Calculated properties

With r2SCAN with spin–orbit coupling, we obtain for hole carriers in USb2O6 in C2/m, monoclinic (remark: The undoped crystal's own electrons and holes change the coefficient by 10 μV/K or more up to 10¹⁸ per cm³ at 900 K, and the second set's often at heavier doping and lower temperature too. Those values hang on the gap, and on giving electrons and holes the same relaxation time. r2SCAN usually makes a gap too narrow. HSE06 gives these bands a gap of 2.43 eV) a Seebeck coefficient at 900 K (doping 1e+18 per cm³) of 636 μV/K, a Seebeck coefficient at 900 K (doping 1e+19 per cm³) of 456 μV/K, a Seebeck coefficient at 900 K (doping 1e+20 per cm³) of 263 μV/K and a Seebeck coefficient at 900 K (doping 1e+21 per cm³) of 103 μV/K.

With r²SCAN, we obtain for Ni5Rh2Zn in Fmmm, orthorhombic a mean interband ε2 from 800 to 2500 nm of 67.

Calculations on Ca2Rh2Zn3Ga in Cm, monoclinic with r²SCAN yield an elastic constant (C46) of 2.3 GPa.

With r2SCAN+rVV10, we obtain for α-MoTe2 a mean phonon frequency (Mo) of 206 cm-1 and a mean phonon frequency (Te) of 136 cm-1.

Calculations on tantalum-copper-titanium metallic glass (79 at.% Ta, 15 at.% Cu and 6 at.% Ti) with r²SCAN (remark: a learned potential made the glass; some cells are partly ordered) yield a Kubo-Greenwood resistivity at 300 K of 146 μΩ cm.

With r²SCAN, we obtain for Rb2HfBr4I2 in C2/m, monoclinic a formation energy of -1.8 eV per atom.

With r²SCAN, we obtain for CrMnRuGe in F-43m, cubic a plasma frequency of 3.79 eV, a rms Fermi velocity of 4.00 ×10⁵ m/s, a resistivity times mean free path of 14.4 ×10⁻¹⁶ Ω m² and a spin polarisation of current of 82 %.

With r2SCAN with the coupling to phonons, we obtain for YB in P63/mmc (spin-orbit: if heavy) a Sommerfeld coefficient γ in r2SCAN, with any correction for spin-orbit coupling of 6.55 mJ/(mol K²).

With r2SCAN with spin–orbit coupling, we obtain for Th6Mn23-type Lu6Fe23 in Fm-3m, cubic an orbital moments (spins along a, Lu) of -0.015 μB.

Calculations on BaSr2TeSe2 in Cc with r²SCAN yield a formation energy of -2.2 eV per atom.

Calculations on Mg4PdTl in I422, tetragonal with GGA-PBEsol yield a lowest optical phonon at the zone centre (negative if imaginary) of 69.45 cm⁻¹.

Calculations on ZrCo2Sb in P63/mmc, hexagonal with RPA@r2SCAN yield a formation energy of -0.4 eV per atom.

Calculations on Sc2MgIn3 in Cmmm with r²SCAN yield a plasma frequency of 3.80 eV, a rms Fermi velocity of 4.43 ×10⁵ m/s, a resistivity times mean free path of 17.5 ×10⁻¹⁶ Ω m², a lowest plasma frequency of 2.72 eV, a highest plasma frequency of 4.70 eV and a resistivity times mean free path along best axis of 11.8 ×10⁻¹⁶ Ω m².

With r2SCAN with spin–orbit coupling, we obtain for Y2CoIrAl in Imm2, orthorhombic a spin magnetisation of 0.11 T.

With GFN1-xTB (tight binding), we obtain for h-BN in P63/mmc, hexagonal ((0001)-plane biaxial strain: -4.5%) (remark: doubtful) a hole mass (harmonic mean over directions) of 1.146 m_e.

With r2SCAN+U, we obtain for BiNi2FeO6 in R3, rhombohedral (temperature: 600 K) a lattice thermal conductivity of 4.5 W/(m K), an isotopically pure lattice thermal conductivity of 4.5 W/(m K), a lattice thermal conductivity in 100 nm grains of 3.0 W/(m K), a lattice thermal diffusivity of 1.3 mm²/s, an isochoric heat capacity of 3.54 MJ/(m³ K) and a heat capacity weighted anharmonic linewidth percent of frequency of 3.5.

Calculations on Fr2AgCl7 in I4/mmm, tetragonal with r2SCAN+rVV10 yield a mean Bader basin volume (Fr) of 42.9 Å³, a mean Bader basin volume (Ag) of 15.3 Å³ and a mean Bader basin volume (Cl) of 29.0 Å³.

Calculations on MgCr2Se4 in Fd-3m, cubic with Boltzmann equation in r2SCAN (remark: without scattering by spins) yield a ratio of the best direction's lattice thermal conductivity to the worst's at 300 K by the Boltzmann equation in r2SCAN of 1.00, a lattice thermal conductivity in its worst direction at 300 K by the Boltzmann equation in r2SCAN of 13.01 W/(m K) and a mean lattice thermal conductivity in r2SCAN at 300 K of 13.01 W/(m K).

Calculations on Cr3CoN in Cmcm, orthorhombic with r²SCAN yield a net magnetic moment of 0.0 μB per atom.

Calculations on Nb3CuAu2Zn6 in Cmmm, orthorhombic (-3.6% strain applied along the [010] axis) with LDA yield a density of states within about 0.4 eV of the Fermi level of 0.421 states/eV per atom.

With r2SCAN with spin–orbit coupling, we obtain for CaMnO3 in R-3 a magnetic anisotropy constant of 0.092 MJ/m³ and a magnetic anisotropy energy of 0.033 meV per magnetic atom.

Calculations on MgGaAlO4 in P4122, tetragonal with r²SCAN yield a static dielectric constant of 9.

With r²SCAN, we obtain for Rh2As in Fm-3m, cubic a resistivity at 300 K of a square wire 8 nm wide in r2SCAN, with any correction for spin-orbit coupling of 17.9 μΩ cm, a Drude lifetime of the electrons at 300 K of 27.1 fs, a phonon-limited resistivity at 77 K by Ziman's formula in r2SCAN, with any correction for spin-orbit coupling of 0.68 μΩ cm, a plasma energy in r2SCAN of 6.31 eV, a rise of the phonon-limited resistivity with temperature at 300 K in r2SCAN, with any correction for spin-orbit coupling of 0.364 % per K and a ratio of the highest to the lowest resistivity by direction in r2SCAN, with any correction for spin-orbit coupling of 1.00.

Calculations on P 2p core electrons in CoFeP4O12 in C2/c, monoclinic (reference: CoP, in space group 62) with r²SCAN yield a binding energy from the valence band top of 134.86 eV and an initial state part of the shift of 2.70 eV.

With r²SCAN, we obtain for Sc5Si4 in Pnma, orthorhombic a volume of 19 Å³ per atom.

Calculations on KPu(AsO4)2 in C2/m, monoclinic with r²SCAN yield a formation energy of -1.9 eV per atom.

Calculations on Sr3CrO6 in Cmc21, orthorhombic with r²SCAN yield a volume of 17 Å³ per atom.

Calculations on Os substituting for Fe (next to 3 Fe and 5 Si) in Fe11Si5 in Pm-3m (1 in 22) with PBEsol+DMFT yield a largest lasting moment of a d shell in the paramagnet of 2.403 μB and a largest instantaneous moment of a d shell of 2.649 μB.

With r²SCAN, we obtain for Ba3SrBiO6 in R-3, rhombohedral (temperature: 300 K) a median free path (heat carriers) of 10 nm, a median speed (heat carriers) of 2.1 km/s and a median lifetime (heat carriers) of 4.9 ps.

With r2SCAN+rVV10, we obtain for Tl5Hg2I4Br5 in I4/mcm, tetragonal a mean phonon frequency (Tl) of 39 cm-1, a mean phonon frequency (Hg) of 60 cm-1, a mean phonon frequency (I) of 68 cm-1 and a mean phonon frequency (Br) of 86 cm-1.

With r²SCAN, we obtain for C12H7Cl2NO6 in Pc, monoclinic a r2SCAN gap without the coupling of 1.47 eV.

Calculations on Zr3MoMn8 in P1, triclinic with r²SCAN yield a magnetisation of 0.30 T and a spin polarisation at Fermi level of -13 %.